{"compound": "calcium lanthanum telluride (CaLa₂Te₃)", "space_group": "Immm", "method": "r2SCAN+rVV10", "formation enthalpy [eV atom⁻¹]": -1.84}
{"compound": "barium aluminum telluride (BaAl₂Te₄)", "space_group": "P4/nbm", "system": "hole-type charge carriers", "method": "HSE06 + SOC", "S at carrier concentration 1e+18 cm⁻³ and T = 300 K [uV/K]": 472, "S at carrier concentration 1e+19 cm⁻³ and T = 300 K [uV/K]": 284, "S at carrier concentration 1e+20 cm⁻³ and T = 300 K [uV/K]": 142}
{"compound": "Bi₂GeO₅", "space_group": "Cmc2₁", "system": "+0.75% (100) biaxial strain", "method": "r²SCAN", "lowest ω_opt(Γ) (< 0 if imaginary) [cm^-1]": 58.27, "orientationally averaged electronic relative permittivity ε_r,∞": 4.809, "zero-frequency electronic refractive index (directional average)": 2.193}
{"compound": "TiPt6In2", "space_group": "P-3m1", "system": "(0001) surface, slab: large", "method": "RPBE", "E_ad of H using RPBE [eV]": -0.38, "CO adsorption energy (RPBE) [eV]": -1.30, "H adsorption energy minus CO adsorption energy (RPBE) [eV]": 0.93}
{"compound": "ZrTi2Pd", "space_group": "P4/mmm", "method": "PBEsol", "bulk modulus [GPa]": 130}
{"compound": "Ti2NbPt3", "space_group": "Imma", "method": "r²SCAN", "formation enthalpy [eV atom⁻¹]": -0.89}
{"compound": "scandium tungsten molybdenum oxide (ScWMoO₆)", "space_group": "P3̄1c", "method": "HSE06", "largest absolute integrated magnetization in any Mo atomic sphere [Bohr magnetons]": 1.75}
{"compound": "SnOF₂", "space_group": "P2₁", "method": "r²SCAN", "atomic volume [Å³ per atom]": 12.5}
{"compound": "MoCo2Zn", "space_group": "P4/mmm", "method": "r²SCAN", "average QTAIM charge of Mo [e]": 0.43, "average QTAIM charge of Co [e]": -0.25, "average QTAIM charge of Zn [e]": 0.08}
{"compound": "Ir-Pt compound Ir₂Pt", "space_group": "P3̄m1", "method": "r2SCAN+rVV10", "magnetic moment per atom [μB per atom]": 0.00}
{"compound": "La₄NAsSb₂", "space_group": "P2/m", "method": "HSE06", "atomic volume [Å³ per atom]": 29.1}
{"compound": "yttrium scandium oxide (YSc₃O₆)", "space_group": "Ia3̄", "method": "HSE06", "calculated direct band gap [eV]": 5.48}
{"compound": "Fr₃OI", "space_group": "P6₃/mmc", "method": "PBEsol", "remark": "doubtful", "directional harmonic mean hole mass ⟨1/m_h*⟩⁻¹ [m_0]": 1.671}
{"compound": "Zr₄C₃N", "space_group": "Pm3̄m", "method": "r²SCAN", "average Bader volume of Zr [Å^3]": 11.4, "average Bader volume of C [Å^3]": 14.5, "average Bader volume of N [Å^3]": 13.2}
{"compound": "sodium silver cadmium sulfide (NaAgCdS₂)", "space_group": "P3m1", "method": "AM05", "formation enthalpy [eV atom⁻¹]": -0.64}
{"compound": "Ho2NiB4O10", "space_group": "P21/c", "system": "at 600 K", "method": "r2SCAN+U", "κ_L,a [W/(m·K)]": 5.3, "κ_ph ∥ b [W/(m·K)]": 5.2, "κ_L along c [W/(m·K)]": 5.7}